orthorhombic Co2PtNi (Pmmm) by LDA -> density of states within about 0.2 eV of the Fermi level 1.131 states/eV per atom, mean Fermi velocity 2.781 10⁵ m/s, spin polarisation near the Fermi level -66.67 %, shear modulus (Hill average) 130.5 GPa, Young's modulus (Hill average) 337.1 GPa, largest spin moment on one atom 1.683 μB